Computed values

C4H6P10 (No. 14) was studied in HSE06+D3(BJ) (remark: doubtful: it includes the strain energy of another functional's geometry), where its heat of formation equals 0.35 eV/atom.
Sr3AlO (No. 221) was studied in vdW-DF-C09, where its heat of formation equals -1.39 eV/atom.
Ca5YbO6 (C2/m) was studied in r2SCAN, where its heat of formation equals -3.21 eV/atom.
CoNiGeSi3 (No. 160) was studied in PBEsol, where its heat of formation equals -0.46 eV/atom.
Within r2SCAN, Bi2CmO4Cl (P4/mmm) is found to have a heat of formation of -2.12 eV/atom.
LaOs4Sb12 (No. 204) was studied in r2SCAN0, where its heat of formation equals -0.39 eV/atom.
Within HSE06, Sc3BiO (No. 221) is found to have a heat of formation of -1.33 eV/atom.
Within HSE06, pyrochlore calcium pyroantimonate is found to have a heat of formation of -2.15 eV/atom.
Within r2SCAN, Y3CoCu (No. 12) is found to have a heat of formation of -0.06 eV/atom.
Within r2SCAN, Er4CuS3 (Cmmm) is found to have a heat of formation of -1.74 eV/atom.
Within r2SCAN+D3, beta-cadmium tellurite (No. 62) is found to have a heat of formation of -1.27 eV/atom. As measured, CdTeO3 (amorphous) has a formation enthalpy of -618 kJ/mol.
Within r2SCAN+U, Pt13V8O42 (No. 12) is found to have a heat of formation of -1.37 eV/atom.
Within r2SCAN, Ru3RhAl4 (No. 139) is found to have a heat of formation of -0.85 eV/atom.
AgNi2VS4 (No. 111) was studied in WC (remark: doubtful: it includes the strain energy of another functional's geometry), where its heat of formation equals -0.57 eV/atom.
MnNi4Ge (No. 12) was studied in r2SCAN, where its heat of formation equals -0.20 eV/atom.
CsNa2NpO5 (No. 71) was studied in r2SCAN, where its heat of formation equals -2.38 eV/atom.
A random alloy of Al1.25Co0.75O3 (R-3c) was studied in r2SCAN, where its heat of formation equals -2.54 eV/atom.
Ga5SnSb3Te (No. 1) was studied in r2SCAN+rVV10, where its heat of formation equals -0.19 eV/atom.
SrCuBi (No. 187) was studied in RPA@r2SCAN, where its heat of formation equals -0.63 eV/atom.
Within r2SCAN, CaLa4Sn15 (No. 123) is found to have a heat of formation of -0.52 eV/atom.
Mg6PtGa (No. 139) was studied in r2SCAN, where its heat of formation equals -0.27 eV/atom.
Within r2SCANh, NaIn7V7O28(ClO4) (No. 1) is found to have a heat of formation of -2.04 eV/atom.
La12Co5S (No. 12) was studied in r2SCAN+rVV10, where its heat of formation equals -0.19 eV/atom.
In2Ga2AsSb3 (No. 25) was studied in rev-vdW-DF2 (remark: doubtful: it includes the strain energy of another functional's geometry), where its heat of formation equals -0.09 eV/atom.
La2CoSi (P21/m) was studied in r2SCAN, where its heat of formation equals -0.40 eV/atom.
WSeBr2I2 (No. 1) was studied in HSE06 (remark: doubtful: it includes the strain energy of another functional's geometry), where its heat of formation equals -0.32 eV/atom.
Within HSE06, Hf6NO (P-3) (remark: doubtful: it includes the strain energy of another functional's geometry) is found to have a heat of formation of -1.20 eV/atom.
Within r2SCAN, VMnPd14 (No. 123) is found to have a heat of formation of -0.18 eV/atom.
ruthenium monosilicide (RuSi) (No. 62) was studied in r2SCAN, where its heat of formation equals -0.58 eV/atom. As measured, RuSi (phase not stated) has a formation enthalpy of -15.9 kcal/mol, or -0.345 eV/atom (298 K).
Within r2SCAN, TaFe2Rh (No. 123) is found to have a heat of formation of -0.16 eV/atom.
K2H4TeO6 (No. 15) was studied in r2SCAN+rVV10, where its heat of formation equals -1.39 eV/atom.
YSc5Rh6 (No. 65) was studied in r2SCAN, where its heat of formation equals -1.02 eV/atom.